| formula | symmetry | method | average Ga-site bond length (6 nearest neighbors) [Å] |
|---|---|---|---|
| Ga3Pt2SrBa | Cm | DFT-r2SCAN | 2.713 |